Computed values

Rb2SeO4 (Pnma)
functional: r2SCAN shifted to the HSE06 gap
long-wavelength refractive index: 1.60
optical permittivity ε_opt: 2.57
refractive index n (λ = 589 nm): 1.62
long-wavelength birefringence: 0.011
birefringence (λ = 589 nm): 0.011
Abbe number Vd: 61
experiment: refractive index = 1.5582 (orthorhombic, single crystal, at 589 nm, greatest principal value)

Rb2LiRhF6 (R-3m)
functional: r2SCAN shifted to the HSE06 gap
long-wavelength refractive index: 1.56
optical permittivity ε_opt: 2.44
refractive index n (λ = 589 nm): 1.57
long-wavelength birefringence: 0.014
birefringence (λ = 589 nm): 0.016
Abbe number Vd: 60